TiNi6Zn5 [#10] by DFT (r2SCAN) → principal component of the electric field gradient at the titanium site -0.67 ×10²¹ V/m², (Vxx − Vyy)/Vzz at the Ti site 0.97, Ti quadrupolar coupling magnitude 3.99 MHz, highest Ti NQR frequency 0.770 MHz
CeCd2I8 [#12] by r²SCAN+rVV10 → principal component of the electric field gradient at the cadmium site -8.13 ×10²¹ V/m², (Vxx − Vyy)/Vzz at the Cd site 0.34
K2TcI4Br2 [#12] by r²SCAN+rVV10 → principal component of the electric field gradient at the potassium site 0.47 ×10²¹ V/m², (Vxx − Vyy)/Vzz at the K site 0.64, K quadrupolar coupling magnitude 0.678 MHz, highest K NQR frequency 0.361 MHz, principal component of the electric field gradient at the technetium site 2.26 ×10²¹ V/m², (Vxx − Vyy)/Vzz at the Tc site 0.59
Sc3Mo [Pnma] by DFT (r2SCAN) → principal component of the electric field gradient at the molybdenum site -5.92 ×10²¹ V/m², (Vxx − Vyy)/Vzz at the Mo site 0.92, Mo quadrupolar coupling magnitude 3.15 MHz, highest Mo NQR frequency 0.843 MHz
Cu2AuIn [#59] by DFT (r2SCAN) → principal component of the electric field gradient at the copper site 1.18 ×10²¹ V/m², (Vxx − Vyy)/Vzz at the Cu site 0.69, Cu quadrupolar coupling magnitude 6.29 MHz, highest Cu NQR frequency 3.39 MHz, principal component of the electric field gradient at the indium site -1.26 ×10²¹ V/m², (Vxx − Vyy)/Vzz at the In site 0.27
Ru2CuAl3 [#65] by DFT (r2SCAN) → principal component of the electric field gradient at the ruthenium site 1.07 ×10²¹ V/m², (Vxx − Vyy)/Vzz at the Ru site 0.57, Ru quadrupolar coupling magnitude 11.9 MHz, highest Ru NQR frequency 3.37 MHz, principal component of the electric field gradient at the copper site 4.79 ×10²¹ V/m², (Vxx − Vyy)/Vzz at the Cu site 0.03
Sc2MnAg [#123] by DFT (r2SCAN) → principal component of the electric field gradient at the scandium site 0.57 ×10²¹ V/m², (Vxx − Vyy)/Vzz at the Sc site 0.00, Sc quadrupolar coupling magnitude 3.03 MHz, highest Sc NQR frequency 0.649 MHz, principal component of the electric field gradient at the manganese site 2.56 ×10²¹ V/m², (Vxx − Vyy)/Vzz at the Mn site 0.00
Ca2Pd2Ga [#15] by DFT (r2SCAN) → principal component of the electric field gradient at the calcium site 2.50 ×10²¹ V/m², (Vxx − Vyy)/Vzz at the Ca site 0.88, Ca quadrupolar coupling magnitude 2.46 MHz, highest Ca NQR frequency 0.484 MHz, principal component of the electric field gradient at the gallium site -4.09 ×10²¹ V/m², (Vxx − Vyy)/Vzz at the Ga site 0.27
FeCo3Pt [#11] by DFT (r2SCAN) → principal component of the electric field gradient at the iron site 1.38 ×10²¹ V/m², (Vxx − Vyy)/Vzz at the Fe site 0.28
TiSbS4 [#12] by r²SCAN+rVV10 → principal component of the electric field gradient at the titanium site -1.26 ×10²¹ V/m², (Vxx − Vyy)/Vzz at the Ti site 0.20, Ti quadrupolar coupling magnitude 7.54 MHz, highest Ti NQR frequency 1.61 MHz, principal component of the electric field gradient at the antimony site 2.96 ×10²¹ V/m², (Vxx − Vyy)/Vzz at the Sb site 0.87
Sc6SbP2Se3 [C2/m] by DFT (r2SCAN) → principal component of the electric field gradient at the antimony site -1.55 ×10²¹ V/m², (Vxx − Vyy)/Vzz at the Sb site 0.09, Sb quadrupolar coupling magnitude 20.3 MHz, highest Sb NQR frequency 6.08 MHz, principal component of the electric field gradient at the phosphorus site -0.40 ×10²¹ V/m², (Vxx − Vyy)/Vzz at the P site 0.38
Y4GeTe3 [#65] by r²SCAN+rVV10 → principal component of the electric field gradient at the germanium site 0.84 ×10²¹ V/m², (Vxx − Vyy)/Vzz at the Ge site 0.25, Ge quadrupolar coupling magnitude 4.00 MHz, highest Ge NQR frequency 0.663 MHz
Li4CaB10O16(OH)4 [#30] by DFT (r2SCAN) → principal component of the electric field gradient at the calcium site -3.58 ×10²¹ V/m², (Vxx − Vyy)/Vzz at the Ca site 0.24, Ca quadrupolar coupling magnitude 3.53 MHz, highest Ca NQR frequency 0.752 MHz
RhPd2Pt [#123] by DFT (r2SCAN) → principal component of the electric field gradient at the rhodium site -1.01 ×10²¹ V/m², (Vxx − Vyy)/Vzz at the Rh site 0.00
Sr2Zn3In4Sn [#115] by DFT (r2SCAN) → principal component of the electric field gradient at the strontium site 2.07 ×10²¹ V/m², (Vxx − Vyy)/Vzz at the Sr site 0.73, Sr quadrupolar coupling magnitude 15.3 MHz, highest Sr NQR frequency 2.43 MHz, principal component of the electric field gradient at the tin site -9.03 ×10²¹ V/m², (Vxx − Vyy)/Vzz at the Sn site 0.00
Rb2PbBi2 [#12] by r²SCAN+rVV10 → principal component of the electric field gradient at the lead site -12.3 ×10²¹ V/m², (Vxx − Vyy)/Vzz at the Pb site 0.75